DFT results

We ran r²SCAN on Hf6NbN8 (Fm-3m) and found that its unit cell volume is 719.4 Å³ and its number of formula units Z is 4.
When Cs1 S2 Sb1 (C2/c) is calculated with r²SCAN+rVV10, the unit cell volume (16 atoms) is 568.0 Å³ and the volume per atom is 35.50 Å³.
We ran LDA+SOC on TiVMoGa4 (I-4m2) and found that its unit cell volume (Z = 2) is 203.1 Å³ and its volume per atom is 14.51 Å³.
We ran r²SCAN+D3 on spinel HgCr2S4 (remark: D3 may have made this false) and found that its unit cell volume (Z = 8) is 1072 Å³ and its volume per atom is 19.15 Å³.